Simulation summary

We ran r2SCAN on Y5GeS4 (space group I4/m) and found that its bulk modulus is 90 GPa.
We ran r2SCAN on Ta<sub>4</sub>ScC<sub>5</sub> (space group R-3m, no. 166) and found that its magnetic moment is 0.00 μB/atom.
We ran r2SCAN on PbNaK<sub>2</sub>F<sub>8</sub> (space group P2/m, no. 10) and found that its electron effective mass is 13.00 m_e.
When GaW<sub>2</sub>C (space group R3m, no. 160) is calculated with SevenNet-0 (machine-learned potential), the lowest optical phonon at the zone centre (negative if imaginary) is 66.45 cm⁻¹.
We ran HSE06 + spin-orbit coupling on Cs<sub>2</sub>Te<sub>3</sub> (space group Cmc2<sub>1</sub>, no. 36) and found that its undoped Seebeck coefficient (a, 600 K) is -706 μV/K, its undoped Seebeck coefficient (a, 900 K) is -511 μV/K, its undoped Seebeck coefficient (c, 600 K) is -651 μV/K and its undoped Seebeck coefficient (c, 900 K) is -492 μV/K.
When Al on As's site in Ba3Al3As5 (space group R-3c) (site 36f at 0.06 0.2 0.31, in the growth that favours it most) is calculated with r2SCAN+rVV10 with HSE06 band edges, the formation energy with Fermi level at valence band top (charge -2) is 4.10 eV.
We ran HSE06 on tetragonal zircon BiVO4 (space group I41/amd) (+0.8% uniaxial strain along [100]) and found that its calculated smallest direct gap is 3.915 eV, its energy relative to the unstrained cell is 0.428 meV/atom and its uniaxial stress, positive in tension is 1.208 GPa.
We ran r2SCAN+rVV10 on C<sub>28</sub>H<sub>16</sub>Cd<sub>2</sub>N<sub>4</sub>O<sub>8</sub> (space group P-1, no. 2) and found that its gap slope with pressure is -92.0 meV/GPa, its calculated gap slope with log volume is 1.18 eV, its calculated least direct gap slope with log volume is 0.57 eV and its hydrostatic bulk modulus is 12.8 GPa.
We ran r2SCAN + spin-orbit coupling on p-type carriers in CoAsS (cobalt sulfarsenide) (space group Pca2<sub>1</sub>, no. 29) (remark: The undoped crystal's own electrons and holes change the coefficient by 10 μV/K or more up to 10¹⁸ per cm³ at 900 K, and the second set's often at heavier doping and lower temperature too. Those values hang on the gap, and on giving electrons and holes the same relaxation time. r2SCAN usually makes a gap too narrow. HSE06 gives these bands a gap of 1.73 eV) and found that its highest power factor over relaxation time (300 K) is 32 ×10¹⁰ W/(m K² s), its highest power factor over relaxation time (600 K) is 60 ×10¹⁰ W/(m K² s) and its highest power factor over relaxation time (900 K) is 71 ×10¹⁰ W/(m K² s).
When Ru5Pt4 (space group I4/mmm) is calculated with r2SCAN, the unscreened plasma energy of free electrons is 5.13 eV, the least unscreened plasma energy over polarisations is 4.98 eV, the plasmonic quality −ε1/ε2 at 633 nm is 0.81, the sunlight absorbed by an opaque piece is 20 %, the daylight through a 10 nm film is 9 % and the width of hyperbolic range is 0.00 eV.
When CsLiZrBr6 (space group P-31c) is calculated with HSE06, the calculated least direct gap is 4.10 eV, the calculated band gap with spin-orbit coupling is 3.91 eV and the calculated least direct gap with spin-orbit coupling is 3.91 eV.
We ran HSE06 on La<sub>5</sub>SeP<sub>4</sub> (space group R-3m, no. 166) and found that its formation energy is -1.93 eV/atom.
When the neutral Cs vacancy (V<sub>Cs</sub>) in CuCsSe<sub>4</sub> (space group P2<sub>1</sub>2<sub>1</sub>2<sub>1</sub>, no. 19) (48-atom supercell, elemental reference states) is calculated with PBEsol (remark: doubtful), the formation energy is 3.00 eV.
When AlCuSiSe<sub>4</sub> (space group I-4, no. 82) is calculated with PET-MAD-S 1.6 (machine-learned potential), the elastic constant C44 is 39.49 GPa, the Poisson's ratio (Hill average) is 0.256, the longitudinal speed of sound in a polycrystal is 4.233 km/s, the transverse speed of sound in a polycrystal is 2.423 km/s and the elastic Debye temperature is 280.5 K.
We ran MGGAC on InScS<sub>2</sub> (space group P6<sub>3</sub>/mmc, no. 194) (-1% equibiaxial strain in (10-10)) and found that its hole mass (harmonic mean over directions) is 0.320 m_e.
When P4mm BaTiO3(100) on Cmcm Sr3Sn2O7(100) is calculated with r2SCAN+rVV10, the work of separation is 2.94 J/m², the shortest distance across is 1.92 Å and the interface dipole is 2.43 eV.
When NiV<sub>6</sub>Sb (space group Pm-3, no. 200) is calculated with r2SCAN, the mean Bader basin volume (V) is 12.0 Å³, the mean Bader basin volume (Ni) is 16.1 Å³ and the mean Bader basin volume (Sb) is 22.2 Å³.
When CoCuCsBr<sub>5</sub> (space group P-1, no. 2) is calculated with r2SCAN+U+rVV10, the field gradient Vzz (Cs) is 3.62 ×10²¹ V/m², the field gradient's asymmetry (Cs) is 0.77, the quadrupole coupling size (Cs) is 0.300 MHz, the highest NQR line (Cs) is 0.060 MHz, the field gradient Vzz (Co) is 1.20 ×10²¹ V/m² and the field gradient's asymmetry (Co) is 0.37.
We ran r2SCAN on SnSc<sub>2</sub>Ag<sub>2</sub>S<sub>6</sub> (space group C2/m, no. 12) and found that its bulk modulus is 37 GPa.
When γ-palladium(II) chloride (space group P2<sub>1</sub>/c, no. 14) is calculated with r2SCAN+rVV10, the energy above hull is 0.0 meV/atom, the cohesive energy is 3.07 eV/atom and the density is 4.53 g/cm³. Experimentally, PdCl2 (phase not stated) has a cohesive energy of 2.83 eV per atom (heats of formation) and a density of 4 g/cm³ (291 K).
We ran r2SCAN+rVV10 on BaGeF<sub>6</sub>(11-20) on Ge<sub>2</sub>As<sub>2</sub>Te<sub>5</sub>(0001) and found that its work of separation is 0.22 J/m², its shortest distance across is 3.05 Å and its interface dipole is 0.10 eV.
When Zr2IrGa (space group P21/m) is calculated with r2SCAN, the states at Fermi level with spin-orbit coupling is 0.53 per eV per atom.
When Ca<sub>4</sub>Te<sub>3</sub>Br<sub>2</sub> (space group C2/m, no. 12) is calculated with r2SCAN+rVV10, the field gradient Vzz (Br) is 4.22 ×10²¹ V/m², the field gradient's asymmetry (Br) is 0.78, the quadrupole coupling size (Br) is 31.5 MHz and the highest NQR line (Br) is 17.3 MHz.
When IrAgK<sub>2</sub>Cl<sub>6</sub> (space group P-3m1, no. 164) is calculated with r2SCAN, the hole mass (harmonic mean over directions) is 1.926 m_e.